Mg3B6C8 in C2221 by diffusion Monte Carlo on cohesion (with LDA's fixed nodes) → cohesive energy by diffusion Monte Carlo 6.16 eV per atom